Q: What does TPSS give for Mg₃Ca₃Ge₂O₂ in Fmm2, orthorhombic (remark: doubtful: it includes the strain energy of another functional's geometry)?
A: The ΔH_mix relative to Ca₃GeO (Imma) and Mg₃GeO (Imma) is 17.86 meV per atom.